| Compound | Symmetry | Functional | Result |
|---|---|---|---|
| Th2Sn3Bi3 | R-3m | r2SCAN | volume of the unit cell (hexagonal axes, 24 atoms) 686.7 Å³ |
| VHfB2 | P4/mmm, tetragonal | PBE | unit-cell volume (4 atoms) 48.39 Å³ |
| Li | Im-3m | rVV10 | unit-cell volume 39.72 Å³; number of atoms in the cell 2; volume per atom 19.86 Å³ |
| Ga5AgLa | P4/mmm, tetragonal | r2SCAN | unit cell volume (7 atoms) 145.3 Å³; volume per atom 20.76 Å³ |
| ZrNi2ZnO5 | P2_1/c, monoclinic | r2SCAN+U | unit cell volume 770.4 Å³; number of atoms in the cell 72 |
| TaGe2 | P6_222, hexagonal | r2SCAN+rVV10 | volume of the unit cell (9 atoms) 143.0 Å³ |
| Ga2AsN | P-4m2, tetragonal | PBE | unit cell volume 69.94 Å³; number of atoms in the cell 4 |
| Zn3MgO4 | Imm2, orthorhombic | SevenNet-0 (machine-learned potential) | volume of the unit cell 188.2 Å³; number of atoms in the cell 16 |